r²SCAN run on Fe12SiB5 (Immm) finished: plasma frequency = 3.32 eV, r.m.s. Fermi speed = 2.58 ×10⁵ m/s, ρλ = 14.2 ×10⁻¹⁶ Ω m², ω_p,min = 3.04 eV, Drude plasma energy (maximum over directions) = 3.49 eV, resistivity × MFP along the best axis = 12.5 ×10⁻¹⁶ Ω m²
vdW-DF-C09 run on V6RuCo (Pm-3, No. 200) (remark: doubtful: it includes the strain energy of another functional's geometry) finished: ΔE_f = -0.2 eV/atom
r2SCAN+U run on CaCoP2O7 (P-1), at 300 K finished: lattice thermal conductivity (κ_l) along [100] = 1.6 W/mK, κ_L,b = 2.1 W/mK, lattice part of the thermal conductivity along c = 2.0 W/mK
r2SCAN+U run on NiFeTeO6 (P42nm, No. 102) finished: Ni root mean square displacement (1D RMSD) at 0 K = 0.035 Å, Fe root mean square displacement (1D RMSD) at 0 K = 0.038 Å, Te root mean square displacement (1D RMSD) at 0 K = 0.028 Å, O root mean square displacement (1D RMSD) at 0 K = 0.054 Å
r²SCAN run on KBiCl6 (P1) finished: r2SCAN band gap before spin-orbit correction = 2.35 eV
r²SCAN run on Mg3Hg3Se2Te4 (P3m1, No. 156) finished: mean atomic volume = 32 A^3/atom
r²SCAN run on YbFeON (Pca21, No. 29) finished: calculated band-gap energy (incl. SOC) = 0.00 eV
r²SCAN run on SrC8 (P6/mmm, No. 191) finished: ε″ (interband, 0.5 eV) = 33, ε″ (interband, 0.75 eV) = 7.9, ε″ (interband, 1 eV) = 5.3, ε″ (interband, 1.25 eV) = 4.7, ε″ (interband, 1.5 eV) = 2.8, ε″ (interband, 2 eV) = 1.5
r2SCAN+rVV10 run on a-(In2O3)0.333(MgO)0.4(WO3)0.267 (remark: a learned potential made the glass) finished: amorphous limit of thermal conductivity (Cahill–Pohl) at 300 K = 0.85 W/mK, κ_min (Cahill-Pohl, high-T limit) = 0.93 W/mK, v_L = 4.60 km/s, S-wave velocity = 2.36 km/s
r²SCAN run on CaMg4Au2 (P42/mnm, No. 136) finished: ε_1 at 633 nm = -20, imaginary part of the dielectric constant at a wavelength of 633 nm = 15
G₀W₀@r2SCAN run on Y3SbTe2 (Immm, No. 71), start: r²SCAN finished: G0W0 quasiparticle lifetime of electrons 2 eV above the Fermi level = 3.8 fs, G0W0 electron inelastic mean free path at 2 eV = 1.5 nm, G0W0 hole lifetime at 2 eV = 15.0 fs, hole λ_inel (2 eV, G₀W₀) = 5.4 nm, G0W0 electron inelastic mean free path at 5 eV = 0.7 nm
GGA-PBEsol run on NbVN2 (P3m1) finished: calculated band-gap energy = 0.0 eV
r2SCAN+U run on Ca2NiTeO6 (P21/c) finished: elastic constant C11 = 240 GPa, elastic constant C12 = 105 GPa, elastic constant C13 = 104 GPa, elastic constant C22 = 243 GPa, elastic constant C23 = 106 GPa, elastic constant C33 = 242 GPa
r²SCAN run on Ni4GeSi3 (Pm) finished: Ni-3d N(E_F) per eV per Ni atom = 0.27, Ge-4s N(E_F) per eV per Ge atom = 0.053, Ge-4p N(E_F) per eV per Ge atom = 0.19, Si-3p N(E_F) per eV per Si atom = 0.18
r2SCAN with HSE06 band edges run on BaSi6ON8 (Imm2, No. 44), C-for-N substitution, 4d position, fractional coordinates 0, 0.31, 0.81, optimal growth conditions for forming this defect (remark: further charges may be stable) finished: defect formation energy at mid-gap = 0.90 eV
r²SCAN run on Mg2NbN3 (C2/c), at 600 K finished: phonon frequency at 50% of cumulative κ_lat (grain size 100 nm) = 111 cm^-1, phonon frequency at 90% of cumulative κ_lat (grain size 100 nm) = 320 cm^-1
HSE run on Fr2HF (I41/amd) finished: calculated E_g^dir = 3.59 eV, calculated band-gap energy (incl. SOC) = 3.53 eV, calculated direct band gap with SOC = 3.55 eV
MACE-MPA-0+D3(BJ) (machine-learned potential) run on Ca3GeO (Imma), +2.25% biaxial strain in the (001) plane finished: strain energy = 8.701 meV/atom, avg. in-plane stress (+ = tension) = 2.876 GPa
r2SCAN with HSE06 band edges run on CuMg2GaSe4 (I-42m), Zn on Cu's site, in the growth that favours it most (remark: further charges may be stable) finished: defect formation energy at mid-gap = 0.13 eV
r2SCAN + spin-orbit coupling run on MgAs2O6 (P-31m), holes finished: Seebeck coefficient (1e+18 cm⁻³ doping, 600 K) = 879 μV/K, Seebeck coefficient (1e+19 cm⁻³ doping, 600 K) = 681 μV/K, Seebeck coefficient (1e+20 cm⁻³ doping, 600 K) = 483 μV/K, Seebeck coefficient (1e+21 cm⁻³ doping, 600 K) = 286 μV/K
HSE run on MgHg2Se3 (Imm2, No. 44) finished: mean atomic volume = 28 A^3/atom
r²SCAN run on CA6 (P63mc, No. 186), at 300 kelvin finished: lattice thermal conductivity κ_L = 3.2 W/mK, lattice thermal conductivity without isotope scattering = 3.2 W/mK, lattice thermal conductivity of a polycrystal with 100 nm grains = 3.1 W/mK, thermal diffusivity of the lattice = 1.1 mm²/s, volumetric heat capacity at constant volume = 2.93 MJ/(m³ K), heat-capacity-weighted anharmonic phonon linewidth as a percentage of frequency = 2.8
r²SCAN run on Mg2CoN2 (C2/m, No. 12) finished: shear modulus = 59.8 GPa, E-modulus = 150 GPa, ν = 0.26, density = 3.83 g cm⁻³, incompressibility K = 92.0 GPa, elastic anisotropy (universal index) = 1.2
HSE run on ordered Mg0.5Cd0.5Se0.5S0.5 (P1, No. 1) finished: ΔE_f = -1.1 eV/atom
r2SCAN+rVV10 run on C17H16N2O4S (P-1, No. 2) finished: E_hull = 198 meV/atom, energy of cohesion = 5.04 eV/atom, density = 1.54 g cm⁻³
r2SCAN+rVV10 run on Sb2SiS6 (P-31c) finished: density = 3.85 g cm⁻³, ΔE vs. competing phases = 110 meV/atom, energy of cohesion = 3.53 eV/atom, DOS(E_F) = 0.27 per eV per atom
r²SCAN run on Mg2Rh6N (Fm-3m, No. 225) finished: plasma frequency = 4.70 eV, r.m.s. Fermi speed = 4.08 ×10⁵ m/s, ρλ = 9.50 ×10⁻¹⁶ Ω m²
r²SCAN run on Zr2NbIn (P4/mmm, No. 123) finished: DOS at E_F = 0.75 per eV per atom
r²SCAN run on CaLa2CoSn (P4/mmm, No. 123) finished: electric field gradient (EFG) V_zz at calcium nuclei = -3.66 ×10²¹ V/m², Ca quadrupolar asymmetry parameter η_Q = 0.00, abs(C_Q) for Ca = 3.61 MHz, highest Ca NQR frequency = 0.773 MHz, electric field gradient (EFG) V_zz at lanthanum nuclei = 21.1 ×10²¹ V/m², La quadrupolar asymmetry parameter η_Q = 0.42
r2SCAN + spin-orbit coupling run on zinc zirconate (R-3c, No. 167), n-type carriers finished: Seebeck coefficient (1e+18 cm⁻³ doping, 900 K) = -568 μV/K, Seebeck coefficient (1e+19 cm⁻³ doping, 900 K) = -372 μV/K, Seebeck coefficient (1e+20 cm⁻³ doping, 900 K) = -195 μV/K, Seebeck coefficient (1e+21 cm⁻³ doping, 900 K) = -126 μV/K
r²SCAN run on Mn2RuSn (I-4m2, No. 119) finished: NN Mn–Mn separation = 2.79 Å, NN Mn–Ru separation = 2.79 Å, NN Mn–Sn separation = 2.79 Å
r²SCAN run on ordered Sr0.5Ca0.5Au2Zn (R-3m, No. 166) finished: unscreened free-carrier plasma energy ħω_p = 6.09 eV, smallest eigenvalue of the unscreened plasma frequency tensor = 3.47 eV, lowest plasmon energy = 7.95 eV, −ε_1/ε_2 at 633 nm = 1.3, solar absorptance of an opaque sample = 30 %, daylight transmittance of a 10 nm film = 43 %